First-principles data

Q: What does Boltzmann equation in the hybrid HSE06 give for monoclinic YMoN₃ (yttrium molybdenum nitride) (space group C2/c, monoclinic)?
A: The relative coherence contribution to the lattice thermal conductivity at 300 K (BTE, HSE06) is 5.41 %, the ratio of maximum to minimum directional lattice thermal conductivity at 300 K from the Boltzmann transport equation with HSE06 is 1.91, the min. principal κ_L (300 K, BTE, HSE06) is 5.11 W/m-K, the mean relative phonon linewidth at 300 K (BTE, HSE06) is 1.74 % and the κ_l,avg (HSE06, T = 300 K) is 7.05 W/m-K.

Task: estimate the Boltzmann equation in the hybrid HSE06 result for 2H-AlN.
Answer: relative coherence contribution to the lattice thermal conductivity at 300 K (BTE, HSE06) 0.03 %, ratio of maximum to minimum directional lattice thermal conductivity at 300 K from the Boltzmann transport equation with HSE06 1.10, min. principal κ_L (300 K, BTE, HSE06) 312.02 W/m-K, mean relative phonon linewidth at 300 K (BTE, HSE06) 0.19 % and κ_l,avg (HSE06, T = 300 K) 332.93 W/m-K
When it is measured, the thermal conductivity is 180 W/(m K) (wurtzite, ceramic).

Q: What does Boltzmann equation in the hybrid HSE06 give for ilmenite-type ZnGeO₃ (space group R3̄, rhombohedral)?
A: The relative coherence contribution to the lattice thermal conductivity at 300 K (BTE, HSE06) is 4.26 %, the ratio of maximum to minimum directional lattice thermal conductivity at 300 K from the Boltzmann transport equation with HSE06 is 1.59, the HSE06 lattice thermal conductivity along the least conductive direction at 300 K is 6.38 W/m-K, the mean relative phonon linewidth at 300 K (BTE, HSE06) is 1.85 % and the average lattice thermal conductivity at 300 K from the Boltzmann transport equation (HSE06) is 8.91 W/m-K.

Task: estimate the Boltzmann equation in the hybrid HSE06 result for cubic ordered In₀.₇₅Ga₀.₂₅P (space group P4̄3m, cubic).
Answer: relative coherence contribution to the lattice thermal conductivity at 300 K (BTE, HSE06) 0.32 %, ratio of maximum to minimum directional lattice thermal conductivity at 300 K from the Boltzmann transport equation with HSE06 1.00, HSE06 lattice thermal conductivity along the least conductive direction at 300 K 54.6 W/m-K, mean relative phonon linewidth at 300 K (BTE, HSE06) 0.26 % and average lattice thermal conductivity at 300 K from the Boltzmann transport equation (HSE06) 54.57 W/m-K